- Cu2SbAsTe2 (space group Pmn21): r²SCAN cell volume 318.4 Å³, number of atoms in the cell 12
- Mg2TiHg (space group P4/mmm, #123): MS2 cell volume 75.98 Å³, number of atoms in the cell 4
- Ba5TbTe3 (space group I4/mmm, #139): r²SCAN cell volume 5214 Å³, number of atoms in the cell 108
- Pt6Tl4P (space group P-6m2, #187): r²SCAN cell volume (Z = 1) 225.2 Å³
- KNbN2 (space group Pbca, #61): HSE cell volume 1167 Å³, number of formula units Z 16, volume per atom 18.23 Å³
- Hf3Si2 (space group P4/mbm): vdW-DF-cx cell volume (Z = 2) 177.0 Å³
- C15 ZrIr2: WC cell volume 397.9 Å³, number of atoms in the cell 24
- TcRu (space group P-6m2, #187): r²SCAN cell volume 27.64 Å³, number of atoms in the cell 2, volume per atom 13.82 Å³
- CaMg2Cu2 (space group I4/mmm): DFT-LDA cell volume (10 atoms) 192.2 Å³
- As2Ir2O7 (space group Fd-3m, #227): MS1 cell volume (88 atoms) 978.6 Å³
- AuSn (space group R-3m, #166): r²SCAN cell volume (hexagonal axes) 136.8 Å³, number of atoms in the cell 6, volume per atom 22.81 Å³
- YRuGe (space group P4/nmm, #129): GGA-PBE cell volume 120.4 Å³, number of atoms in the cell 6
- SbOBr (space group P4/nmm): PET-OMAD-S+D3(BJ) (machine-learned potential) cell volume 110.8 Å³, number of atoms in the cell 6
- Mg4WTe3O16 (space group C2, #5): r²SCAN cell volume 525.4 Å³, number of formula units Z 2
- TeMoO6 (space group Pm, #6): LDA+U cell volume (Z = 1) 91.63 Å³, volume per atom 11.45 Å³
- HfAuAl (space group P-62m, #189): r²SCAN cell volume 163.4 Å³, number of atoms in the cell 9, volume per atom 18.15 Å³
- cotunnite-type strontium dihydride (space group Pnma, #62): revTPSS cell volume 175.8 Å³, number of atoms in the cell 12
- HgGeO3 (space group R-3c, #167): GGA-PBEsol cell volume (hexagonal axes, 30 atoms) 322.7 Å³
- CoAsO4 (space group Imma): r2SCAN+U cell volume 257.5 Å³, number of atoms in the cell 24
- δ-tantalum mononitride: SCAN cell volume (Z = 4) 84.17 Å³, volume per atom 10.52 Å³
- NaFe(BF4)F2 (space group P2/c, #13): r²SCAN cell volume (18 atoms) 271.4 Å³
- FeCo2Ni5 (space group Cmmm, #65): r²SCAN cell volume (16 atoms) 172.1 Å³, volume per atom 10.76 Å³
- Hf2ZrSiO8 (space group Cm): PET-OMat-S (machine-learned potential) cell volume 311.7 Å³, number of atoms in the cell 24
- RuNiSi2 (space group Pmn21, #31): GGA-PBEsol cell volume 102.0 Å³, number of atoms in the cell 8, volume per atom 12.75 Å³